In3AlGe4O14 in R-3m, #166 / MS-PBEl (remark: doubtful: it includes the strain energy of another functional's geometry) / heat of formation: -1.6 eV/atom
Al2Pd2Y in P4/nmm, #129 / r2SCAN / N(EF): 0.65 per eV per atom
V2SrF6 in P-31m, #162 / r²SCAN+U / antiferromagnetic ordering temperature: 51 K / magnetic transition temperature from mean-field theory (MFT): 139 K / Weiss temperature θW: -141 K / magnon bandwidth W: 24 meV / maximum magnon propagation speed: 8.0 km s⁻¹
CdNiTh in Cmcm, #63 / r2SCAN / average Th Bader charge: 1.45 e / average Ni Bader charge: -1.08 e / average Cd Bader charge: -0.36 e
BiVSbO6 in C2/c / r²SCAN+U / elastic tensor component C44: 70.5 GPa / elastic tensor component C55: 72.4 GPa / elastic tensor component C66: 83.1 GPa / elastic tensor component C15: -25.3 GPa / elastic tensor component C25: 25.6 GPa / elastic tensor component C35: 4.8 GPa
ZnSc2Ta3 in P4/mmm, #123 / PBEsol / lowest optical phonon frequency at Γ (imaginary shown as negative): 51.05 1/cm
ZrN(100)/PbS(100) / r²SCAN+rVV10 / shortest nearest-neighbor distance across the interface: 2.87 Å
amorphous Sc2O3, Br on O's site, mean over sites / HSE06 (remark: this method failed its lab check; a learned potential made the glass) / U_eff (q = 0): 0.40 eV